Simulation summary

wurtzite zinc(II) selenide [P63mc] by DFT-r2SCAN -> energy relative to the zinc blende structure 4.17 meV/atom
wurtzite cadmium(II) sulfide [P63mc] by DFT-PBE -> energy relative to the zinc blende structure -1.20 meV/atom
wurtzite cadmium(II) selenide by DFT-r2SCAN -> energy relative to the zinc blende structure -0.05 meV/atom
BN (boron nitride) [P-6m2], started as WC type by r2SCAN+rVV10 (remark: doubtful: it includes the strain energy of another functional's geometry) -> energy relative to the zinc blende structure 2701 meV/atom
BP [Fm-3m] by WC (remark: doubtful: it includes the strain energy of another functional's geometry) -> energy relative to the zinc blende structure 1019 meV/atom
HgS (mercuric sulfide) [P3121] by revPBE (remark: doubtful: it includes the strain energy of another functional's geometry) -> energy relative to the zinc blende structure 210.2 meV/atom